HSE06+D3 predicts that MoSeS [P63mc] has a unit-cell volume (Z = 2) of 106.9 Å³.